Calculations on Cu2Al2TeSe3 in C2 with TASK yield a calculated energy difference ΔEg between the smallest direct and fundamental band gaps in TASK of 0.00 eV.